At the r2SCAN+rVV10 level, PoAt2Br6 (space group C2/c) shows a shortest Po–Br bond length of 2.61 Å and a shortest At–Br bond length of 2.77 Å.

At the r²SCAN level, Al₃CuNd (space group I4mm) shows a copper electric field gradient (V_zz) of 0.82 ×10²¹ V/m², an EFG asymmetry parameter η at the Cu site of 0.00, a Cu quadrupolar coupling constant C_Q (absolute value) of 4.34 MHz and a frequency of the uppermost Cu NQR line of 2.17 MHz.

According to r2SCAN + spin-orbit coupling, tetragonal zirconium oxysulfide has a ratio of a-axis electrical conductivity to relaxation time at 600 K without doping of 6.7e-05 ×10¹⁸ per Ω m s, a ratio of a-axis electrical conductivity to relaxation time at 900 K without doping of 0.0054 ×10¹⁸ per Ω m s, a c-axis electrical conductivity per relaxation time σ/τ of the undoped material at 600 K of 3e-05 ×10¹⁸ per Ω m s and a c-axis electrical conductivity per relaxation time σ/τ of the undoped material at 900 K of 0.0023 ×10¹⁸ per Ω m s.

According to r2SCAN+rVV10 with HSE06 band edges, a tungsten dopant on a protactinium site in Sn₂PaK₃S₆ (space group C2/m) (at the chemical potential limit most favorable to the defect) has a defect formation energy E^f for a mid-gap Fermi level of 1.97 eV.

At the HSE level, NaCuCdSe2 (space group P2/c) shows a computed bandgap of 2.45 eV.

According to r²SCAN, D019 Fe3Ge (space group P63/mmc) (at 600 K) has a median mean free path of heat carriers of 2.6 nm, a median v_g of heat-carrying phonons of 2.3 km/s and a κ-weighted median phonon relaxation time of 1.1 ps.

According to GGA-PBEsol, PdPtAg₂ (space group P4/mmm) (remark: without LO-TO splitting) has a highest Γ-point phonon frequency of 198 1/cm.

According to r²SCAN, CsFeSe2 (space group C2/c) has a largest atom-resolved magnetic moment of 3.51 μ_B, a saturation magnetic polarisation J_s of 0.00 T and an energy of the lowest non-ferromagnetic order relative to the ferromagnetic state of -373 meV per magnetic atom.

At the r2SCAN+D3(BJ)-ATM level, GaCu₃Zr₂ (space group R-3m) shows a density of states within about 0.2 eV of the Fermi energy of 0.643 states/eV per atom, a spin polarization ratio near the Fermi energy of 9.66 % and a maximum local spin moment of 0.837 μ_B.

According to r²SCAN, ZnCu₂GeSe₂S₂ (space group Fmm2) has a specific heat at constant volume at 298 K of 0.379 kJ/(kg K).

At the r²SCAN level, AgVSb (space group P4/nmm) shows a free-carrier plasma energy without interband screening of 3.47 eV, an unscreened plasma energy (minimum over polarisation directions) of 0.89 eV, a lowest-energy plasmon of 14.89 eV, a fraction of incident sunlight absorbed by an opaque specimen of 46 %, a luminous transmittance T_lum for a 10 nm thin film of 24 % and a hyperbolic spectral bandwidth Δ(ħω) of 0.00 eV.

At the r²SCAN level, neutral sulfur on the tellurium site (next to 1 Cd and 3 Zn) in ordered Cd₀.₂₅Zn₀.₇₅S₀.₂₅Te₀.₇₅ (space group Pmm2) (32-atom cell, μ_i = μ_i(pure element)) shows a defect formation enthalpy ΔH_f of -0.61 eV.